## cubic Ir4YLa (space group #216)
r2SCAN results
unit cell volume (24 atoms): 443.5 Å³

## rhombohedral Sb2SSeTe (space group #160)
PET-MAD-S 1.6+D3(BJ) (machine-learned potential) results
unit cell volume (hexagonal axes): 416.6 Å³
number of atoms in the cell: 15

## Co8SiGe (space group P4/m)
PBEsol results
unit cell volume: 105.3 Å³
number of formula units Z: 1

## tetragonal Fe2CaPbO6 (space group #123)
PBE results
unit cell volume (10 atoms): 113.0 Å³

## monoclinic TeSi3O8 (space group #5)
MACE-MPA-0 (machine-learned potential) results
unit cell volume (24 atoms): 394.5 Å³

## tetragonal Rh6CrLa (space group #123)
MACE-MPA-0 (machine-learned potential) results
unit cell volume: 125.4 Å³
number of formula units Z: 1

## monoclinic SrBa3H6Br2 (space group #8)
optPBE-vdW results
unit cell volume: 508.7 Å³
number of formula units Z: 2
volume per atom: 21.19 Å³

## TiTa2Ru (space group Immm)
optB88-vdW results
unit cell volume: 131.7 Å³
number of formula units Z: 2
volume per atom: 16.46 Å³

## B2 AlPt
PBEsol results
unit cell volume: 28.67 Å³
number of formula units Z: 1
volume per atom: 14.33 Å³

## SrZrAu2 (space group P4/mmm)
PBEsol results
unit cell volume (Z = 1): 91.08 Å³
volume per atom: 22.77 Å³

## T2-Ta5SiB2
r2SCAN results
unit cell volume (Z = 4): 446.1 Å³

## orthorhombic SnGaPdEu (space group #36)
r2SCAN results
unit cell volume: 352.6 Å³
number of formula units Z: 4

## SrMg3Pd (space group Pm-3m)
r2SCAN results
unit cell volume: 133.2 Å³
number of atoms in the cell: 5

## triclinic AgAsCl4 (space group #2)
PBE+D3(BJ) results
unit cell volume: 144.8 Å³
number of formula units Z: 1

## cubic InNb3N4 (space group #221)
PET-OMAD-S (machine-learned potential) results
unit cell volume: 88.27 Å³
number of atoms in the cell: 8

## monoclinic GaSc2Fe4MnY8O24 (space group #9)
r2SCAN results
unit cell volume (Z = 4): 1832 Å³

## cubic InNiCuMg (space group #216)
rSCAN results
unit cell volume (Z = 4): 238.0 Å³

## monoclinic PbSe4 (space group #4)
r²SCAN+rVV10 results
unit cell volume (Z = 2): 283.0 Å³

## PrH2 (space group Fm-3m)
vdW-DF-cx results
unit cell volume: 167.4 Å³
number of formula units Z: 4
volume per atom: 13.95 Å³

## La2Si2As2P3H (space group P21)
r2SCAN results
unit cell volume: 854.0 Å³
number of formula units Z: 4

## orthorhombic WO2Cl2·H2O (space group #31)
r²SCAN+rVV10 results
unit cell volume (16 atoms): 238.6 Å³
volume per atom: 14.91 Å³

## Ni4SnSiO8 (space group F-43m)
PBEsol results
unit cell volume: 565.5 Å³
number of formula units Z: 4
volume per atom: 10.10 Å³

## monoclinic Ba2SbTaO6 (space group #12)
SevenNet-0 (machine-learned potential) results
unit cell volume (Z = 2): 315.5 Å³

## orthorhombic PtCo2 (space group #62)
r2SCAN results
unit cell volume: 150.5 Å³
number of formula units Z: 4